DFT results

Formula & Symmetry & System & Method & Result \\
\hline
coesite (SiO$_{2}$) & - & +2.4% equibiaxial strain in (100), other strain components zero & PET-OMAD-S (machine-learned potential) & energy relative to the unstrained cell 9.040 meV/atom; mean in-plane stress, positive in tension 5.091 GPa \\
Pb2AlNbO6 & Fm-3m & +3.6% shear strain between [001] and [110] & r²SCAN & energy relative to the unstrained cell 5.632 meV/atom; shear stress 4.151 GPa \\
ZnAlPS & R3m & +1% biaxial strain in the (10-10) plane & GGA-PBEsol & energy relative to the unstrained cell 1.626 meV/atom; mean in-plane stress, positive in tension 1.507 GPa \\
Au2 H1 P1 S4 & P1 & +1% isotropic strain within the (001) plane & r²SCAN & energy relative to the unstrained cell 0.192 meV/atom; mean in-plane stress, positive in tension 0.127 GPa \\
Ag1 C1 N1 S1 & R3m & uniaxially strained by +1.5% along [1$\bar{1}$00], zero transverse strain & GGA-PBEsol & energy relative to the unstrained cell 0.482 meV/atom; uniaxial stress, positive in tension 0.471 GPa \\
wurtzite MgSe & P6$_{3}$mc & -1.5% isotropic strain within the (10$\bar{1}$0) plane & r²SCAN & energy relative to the unstrained cell 2.650 meV/atom; mean in-plane stress, positive in tension -1.073 GPa \\
delafossite LaCuO2 & R-3m & +2% uniaxial strain along [11-20] & WC & energy relative to the unstrained cell 2.699 meV/atom; uniaxial stress, positive in tension 2.488 GPa \\
Ag2 Ba2 S2 Se1 & C2/m & +1.5% isotropic strain within the (001) plane & SevenNet-l3i5 (machine-learned potential) & energy relative to the unstrained cell 2.953 meV/atom; mean in-plane stress, positive in tension 1.075 GPa \\
CsPbCO3F & P-6m2 & +1.5% biaxial strain in the (0001) plane, other dimensions held & GGA-PBEsol & energy relative to the unstrained cell 2.164 meV/atom; mean in-plane stress, positive in tension 1.613 GPa \\
Ag2Al2SSe3 & C2 & +3.6% uniaxial strain along [100], other dimensions held & GGA-PBEsol & energy relative to the unstrained cell 7.935 meV/atom; uniaxial stress, positive in tension 3.037 GPa \\
C40 MoSi$_{2}$ & - & uniaxial [0001] strain of -1.5% & SOGGA11 & energy relative to the unstrained cell 3.049 meV/atom; uniaxial stress, positive in tension -4.781 GPa \\
Bi1 K2 Li4 Sb1 & Pmm2 & uniaxially strained by -2.25% along [001], zero transverse strain & r²SCAN & energy relative to the unstrained cell 0.966 meV/atom; uniaxial stress, positive in tension -0.492 GPa \\
Ag3 Au1 Pd4 Pt1 & Imm2 & +1.12% shear deformation between [001] and [100] & EAM (force field) & energy relative to the unstrained cell 0.383 meV/atom; shear stress 0.704 GPa \\
TaMnIrAl & F-43m & +1.5% uniaxial strain along [111], other dimensions held & LAK & energy relative to the unstrained cell 4.148 meV/atom; uniaxial stress, positive in tension 6.206 GPa \\
La3Cu3Sb4 & I-43d & -1.5% biaxial strain in the (110) plane & PET-OMat-S (machine-learned potential) & energy relative to the unstrained cell 5.043 meV/atom; mean in-plane stress, positive in tension -2.307 GPa \\
B2 RuAl & - & uniaxially strained by -3.6% along [001], zero transverse strain & PET-OMAD-S (machine-learned potential) & energy relative to the unstrained cell 17.38 meV/atom; uniaxial stress, positive in tension -12.40 GPa \\